tolbachite (Cl2Cu) (space group C2/m); rev-vdW-DF2; mean Cl-site bond distance (CN = 2) 2.286 angstrom